Computed values

We ran r2SCAN+rVV10 on sudovikovite (PtSe₂) and found that its energy above the convex hull is 0.0 meV atom⁻¹, its cohesive energy Ec is 4.28 eV per atom, its total DOS at the Fermi energy is 0.08 per eV per atom, its unrenormalized Sommerfeld coefficient γ0 is 0.57 mJ/(mol K²), its mass per unit volume is 9.23 g/cm³ and its formation energy E_f calculated with spin–orbit coupling (SOC) is -0.435 eV per atom. When it is measured, the density is 9.53 g/cm³.
When RhB [P6̄m2, #187] is calculated with DFT-r2SCAN, the lowest q = 0 optical phonon frequency ν_opt (minus sign if imaginary) is 402.8 cm⁻¹, the directionally averaged linear coefficient of thermal expansion (CTE) at 300 K is 7.359 ×10⁻⁶ K⁻¹, the linear thermal expansion coefficient perpendicular to the c axis at 300 K is 8.797 ×10⁻⁶ K⁻¹, the c-axis coefficient of thermal expansion (CTE) at 300 K is 4.483 ×10⁻⁶ K⁻¹, the mode-averaged Grüneisen parameter at T = 300 K is 1.924 and the isobaric heat capacity Cp at T = 300 K is 40.46 J/(mol K).
When C54-TiSi₂ is calculated with DFT-r2SCAN, the heat capacity at constant pressure (T = 300 K) is 65.7 J/(mol K), the specific heat capacity at 300 K is 0.631 J g⁻¹ K⁻¹ and the Cel is 0.6 J/(mol K). In the lab, it shows a heat capacity of 65.5 J/(mol K) (298.15 K).
We ran DFT-r2SCAN on Ta₂Ba₂O₇ [Cmcm, #63] and found that its CV at 50 K is 48 J/(mol K), its CV at 100 K is 108 J/(mol K), its CV at 200 K is 183 J/(mol K), its CV at 298 K is 219 J/(mol K), its CV at 600 K is 256 J/(mol K) and its CV at 1000 K is 267 J/(mol K).
When CuClI [C2/m, #12] is calculated with PBEsol+DMFT, the Sommerfeld constant is 2.499 mJ/(mol K²).
We ran PBEsol+DMFT on Ti₃Si [Pm3̄n, #223] and found that its Sommerfeld constant is 16.680 mJ/(mol K²).
We ran r2SCAN+rVV10 on CuInTe2 [R3m] and found that its energy above the convex hull is 50 meV atom⁻¹, its cohesive energy Ec is 3.23 eV per atom, its total DOS at the Fermi energy is 0.07 per eV per atom, its unrenormalized Sommerfeld coefficient γ0 is 0.72 mJ/(mol K²), its mass per unit volume is 6.05 g/cm³ and its formation energy E_f calculated with spin–orbit coupling (SOC) is -0.277 eV per atom. Experimentally, CuInTe2 (I-42d) has a cohesive energy of 2.78 eV per atom (heat of atomization) and a formation enthalpy of -107.1 kJ/mol. Experimentally, CuInTe2 (chalcopyrite, I-42d) has a density of 6.1 g/cm³.
We ran DFT-r2SCAN on ZnMgYCa [F4̄3m, #216] and found that its energy above the convex hull is 96 meV atom⁻¹, its cohesive energy Ec is 2.49 eV per atom, its total DOS at the Fermi energy is 0.74 per eV per atom, its unrenormalized Sommerfeld coefficient γ0 is 6.96 mJ/(mol K²) and its mass per unit volume is 3.50 g/cm³.
When MoVN [P4/nmm, #129] (in the TaMoN lattice) is calculated with PBEsol+DMFT, the Sommerfeld constant is 7.746 mJ/(mol K²).
When monoclinic libethenite (Cu₂PO₅H) is calculated with DFT-r2SCAN, the CV at 50 K is 25.2 J/(mol K), the CV at 100 K is 61.2 J/(mol K), the CV at 200 K is 112.5 J/(mol K), the CV at 298 K is 144.9 J/(mol K), the CV at 600 K is 189.9 J/(mol K) and the CV at 1000 K is 207.0 J/(mol K).
We ran DFT-r2SCAN on AlNb₆Sb [Pm3̄, #200] and found that its energy above the convex hull is 27 meV atom⁻¹, its cohesive energy Ec is 5.88 eV per atom, its total DOS at the Fermi energy is 1.13 per eV per atom, its unrenormalized Sommerfeld coefficient γ0 is 21.28 mJ/(mol K²), its mass per unit volume is 8.16 g/cm³ and its formation energy E_f calculated with spin–orbit coupling (SOC) is -0.286 eV per atom.
We ran PBEsol+DMFT on Cu₄RuTa [F4̄3m, #216] and found that its Sommerfeld constant is 9.648 mJ/(mol K²).
When AuNi₂ [Fd3̄m, #227] is calculated with DFT-r2SCAN, the energy above the convex hull is 140 meV atom⁻¹, the cohesive energy Ec is 4.10 eV per atom, the total DOS at the Fermi energy is 0.81 per eV per atom, the unrenormalized Sommerfeld coefficient γ0 is 5.76 mJ/(mol K²), the mass per unit volume is 13.69 g/cm³ and the formation energy E_f calculated with spin–orbit coupling (SOC) is 0.126 eV per atom.
We ran PBEsol+DMFT on NbHf₃CN₃ [Amm2, #38] ((001) in-plane biaxial strain of -1.5%) and found that its Sommerfeld constant is 5.936 mJ/(mol K²).
When γ-MoC is calculated with r2SCAN, harmonic, the ratio of upper to lower edge energy of the lowest-energy phonon gap with the r2SCAN meta-GGA (taken as 1 if gapless) is 1.31, the r2SCAN zero-point vibrational energy is 81.2 meV atom⁻¹ and the entropy of lattice vibrations at 298 K at the r2SCAN level is 26.6 J/(mol K). Experimentally, MoC (phase not stated) has a standard entropy of 36.7 J/(mol K) (298.15 K).
We ran PBEsol+DMFT on Ir₂Ti₂Gd [Fmmm, #69] and found that its Sommerfeld constant is 12.645 mJ/(mol K²).
When Zr4FeNiAs2 [Pm] is calculated with PBEsol+DMFT, the Sommerfeld constant is 16.792 mJ/(mol K²).
When Ti2VW3 [P4/mmm] is calculated with PBEsol+DMFT, the Sommerfeld constant is 23.394 mJ/(mol K²).
We ran DFT-r2SCAN on ZnRu₄Zr₅ [P4/mmm, #123] and found that its energy above the convex hull is 7 meV atom⁻¹, its cohesive energy Ec is 6.14 eV per atom, its total DOS at the Fermi energy is 0.19 per eV per atom, its unrenormalized Sommerfeld coefficient γ0 is 4.4 mJ/(mol K²) and its mass per unit volume is 8.78 g/cm³.
When FeTi₃Hf₂ [R3̄m, #166] is calculated with PBEsol+DMFT, the Sommerfeld constant is 12.900 mJ/(mol K²).
We ran r2SCAN, quasi-harmonic to first order, at constant pressure, with the electrons' part, if any on MnYAsO₆ [P312, #149] and found that its heat capacity at constant pressure at 300 K (r2SCAN) is 159.3 J/(mol K).
When PaCa₃N₄ [P2/c, #13] is calculated with DFT-r2SCAN, the energy above the convex hull is 74 meV atom⁻¹, the cohesive energy Ec is 5.37 eV per atom, the total DOS at the Fermi energy is 0.48 per eV per atom, the unrenormalized Sommerfeld coefficient γ0 is 9.12 mJ/(mol K²), the mass per unit volume is 5.56 g/cm³ and the formation energy E_f calculated with spin–orbit coupling (SOC) is -1.430 eV per atom.
When CrCa₃N₃ [P6₃/m, #176] is calculated with DFT-r2SCAN, the energy above the convex hull is 31 meV atom⁻¹, the cohesive energy Ec is 4.50 eV per atom, the total DOS at the Fermi energy is 0.28 per eV per atom, the unrenormalized Sommerfeld coefficient γ0 is 4.55 mJ/(mol K²) and the mass per unit volume is 3.12 g/cm³.
When CdS [P6₃mc, #186] is calculated with r2SCAN+rVV10, the vibrational contribution to the entropy at 50 K is 13.8 J/(mol K), the vibrational contribution to the entropy at 100 K is 30.0 J/(mol K), the vibrational contribution to the entropy at 200 K is 55.6 J/(mol K), the vibrational contribution to the entropy at 298 K is 73.4 J/(mol K), the vibrational contribution to the entropy at 600 K is 106.8 J/(mol K) and the vibrational contribution to the entropy at 1000 K is 132.0 J/(mol K). Measurements on CdS (greenockite, P63mc) find a standard entropy of 16.8 cal/(mol K) (298.15 K).
We ran r2SCAN+rVV10 on Ca5Zn2Bi5 [C2/m] and found that its energy above the convex hull is 119 meV atom⁻¹, its cohesive energy Ec is 2.97 eV per atom, its total DOS at the Fermi energy is 0.35 per eV per atom, its unrenormalized Sommerfeld coefficient γ0 is 10.0 mJ/(mol K²), its mass per unit volume is 6.57 g/cm³ and its formation energy E_f calculated with spin–orbit coupling (SOC) is -0.682 eV per atom.
We ran DFT-r2SCAN on Cu₃Sc₂Ca [P4/mmm, #123] and found that its energy above the convex hull is 37 meV atom⁻¹, its cohesive energy Ec is 3.82 eV per atom, its total DOS at the Fermi energy is 0.67 per eV per atom, its unrenormalized Sommerfeld coefficient γ0 is 9.54 mJ/(mol K²) and its mass per unit volume is 4.81 g/cm³.
We ran DFT-r2SCAN on Ni₆VMg [P4/mmm, #123] and found that its energy above the convex hull is 8 meV atom⁻¹, its cohesive energy Ec is 4.45 eV per atom, its total DOS at the Fermi energy is 0.60 per eV per atom, its unrenormalized Sommerfeld coefficient γ0 is 11.36 mJ/(mol K²) and its mass per unit volume is 7.91 g/cm³.
When SnPtY [P6̄2m, #189] is calculated with DFT-r2SCAN, the vibrational contribution to the entropy at 50 K is 15.9 J/(mol K), the vibrational contribution to the entropy at 100 K is 47.7 J/(mol K), the vibrational contribution to the entropy at 200 K is 92.7 J/(mol K), the vibrational contribution to the entropy at 298 K is 121.2 J/(mol K), the vibrational contribution to the entropy at 600 K is 172.5 J/(mol K) and the vibrational contribution to the entropy at 1000 K is 210.6 J/(mol K).
When CuBaSb [P6̄m2, #187] is calculated with r2SCAN+rVV10, the energy above the convex hull is 10 meV atom⁻¹, the cohesive energy Ec is 3.88 eV per atom, the total DOS at the Fermi energy is 0.07 per eV per atom, the unrenormalized Sommerfeld coefficient γ0 is 0.51 mJ/(mol K²), the mass per unit volume is 6.23 g/cm³ and the formation energy E_f calculated with spin–orbit coupling (SOC) is -0.827 eV per atom.
We ran PET-OMAD-S (machine-learned potential) on ZrGeO₄ [I4₁/amd, #141] and found that its directionally averaged linear coefficient of thermal expansion (CTE) at 300 K is 2.719 ×10⁻⁶ K⁻¹, its mode-averaged Grüneisen parameter at T = 300 K is 0.609, its isobaric heat capacity Cp at T = 300 K is 110.58 J/(mol K) and its entropy (298.15 K) is 105.84 J/(mol K).
We ran DFT-r2SCAN on ZnPt₂PdMg₂Sc₂ [P4̄m2, #115] and found that its energy above the convex hull is 35 meV atom⁻¹, its cohesive energy Ec is 4.43 eV per atom, its total DOS at the Fermi energy is 0.49 per eV per atom, its unrenormalized Sommerfeld coefficient γ0 is 9.28 mJ/(mol K²), its mass per unit volume is 8.64 g/cm³ and its formation energy E_f calculated with spin–orbit coupling (SOC) is -0.867 eV per atom.
We ran DFT-r2SCAN on PtNi₃Si₂ [P4mm, #99] and found that its energy above the convex hull is 30 meV atom⁻¹, its cohesive energy Ec is 5.39 eV per atom, its total DOS at the Fermi energy is 0.16 per eV per atom, its unrenormalized Sommerfeld coefficient γ0 is 2.34 mJ/(mol K²), its mass per unit volume is 9.85 g/cm³ and its formation energy E_f calculated with spin–orbit coupling (SOC) is -0.552 eV per atom.